[r²SCAN] MgCN2 (R-3m): hole polaron coupling constant α = 3.3, electron polaron coupling constant α = 2.7
[r²SCAN] cubic ordered ZnTe0.125Se0.875 (F-43m): hole polaron coupling constant α = 0.81, electron polaron coupling constant α = 0.37